At the DFT (r2SCAN) level, BaZnGe in #194 shows an average vibrational frequency of the barium atoms of 77 1/cm, an average vibrational frequency of the zinc atoms of 130 1/cm and an average vibrational frequency of the germanium atoms of 129 1/cm.

At the DFT (r2SCAN) level, CaMg5Pt2 in Immm shows a Re εr at 633 nm wavelength of -13 and an imaginary part of the relative permittivity at 633 nm of 11.

According to r2SCAN+rVV10, MgPdAl in Pnma has a ρ of 5.30 g/cm3, an energy above the convex hull of competing phases of 25 meV per atom, a cohesive energy per atom of 3.96 eV atom⁻¹ and a D(EF) of 0.31 per eV per atom.

According to HSE06 with spin–orbit coupling, Au2SbS2 in #12 has an undoped Seebeck coefficient along the best-conducting direction at 600 K of -816 uV/K, an undoped Seebeck coefficient along the best-conducting direction at 900 K of -578 uV/K, a Seebeck coefficient S of the undoped material at 600 K along the axis of second-highest conductivity of -676 uV/K, a Seebeck coefficient S of the undoped material at 900 K along the axis of second-highest conductivity of -459 uV/K, a Seebeck coefficient S of the undoped material at 600 K along the principal axis of lowest conductivity of 1101 uV/K and a Seebeck coefficient S of the undoped material at 900 K along the principal axis of lowest conductivity of 807 uV/K.

At the DFT (r2SCAN) level, Ir2Si3 in #62 shows a theoretical electronic band gap of 0.00 eV.

At the DFT (r2SCAN) level, Cs2NaNbF6 in #225 shows an electric field gradient Vzz at Cs of 1.77 ×10²¹ V/m², a η of the EFG at Cs of 0.00, a magnitude of the Cs quadrupole coupling constant of 0.147 MHz, a highest Cs NQR frequency of 0.031 MHz, an electric field gradient Vzz at Na of -0.24 ×10²¹ V/m² and a η of the EFG at Na of 0.00.

According to r2SCAN+rVV10 with HSE06 band edges, a PtSSe/SiH heterobilayer (remark: this method failed a lab check: barrier for holes) has a VBO (SiH − PtSSe) of 0.442 eV.

According to r2SCAN+rVV10, the 121Sb Mössbauer spectrum of Na2SbBr5 in C2 has an antimony isomer shift referenced to InSb of -8.46 mm/s, an electric quadrupole interaction parameter eQV_zz for antimony of 0.92 mm/s, an electric field gradient Vzz at Sb of -2.11 ×10²¹ V/m² and a η of the EFG at Sb of 0.08.

At the DFT (r2SCAN) level, Rb2MnF5 in P4/mmm (remark: doubtful) shows a theoretical largest eigenvalue gap in the neighborhood of the Fermi level of 1.650 eV.

According to r2SCAN+rVV10, the 119Sn Mössbauer spectrum of RbScSnTe3 in P21/m has a Sn Mössbauer isomer shift with respect to CaSnO3 or SnO2 of 2.79 mm/s, a Mössbauer quadrupole splitting of tin of 0.71 mm/s, an electric field gradient Vzz at Sn of -8.34 ×10²¹ V/m² and a η of the EFG at Sn of 0.41.

According to DFT (r2SCAN), Y3Rh4In7 in #12 has a theoretical electronic band gap of 0.00 eV.

At the hybrid DFT (HSE06) level, Y2O2(SeO4) in #142 shows a theoretical smallest direct gap of 4.82 eV and a theoretical electronic band gap Eg with SOC included of 4.75 eV.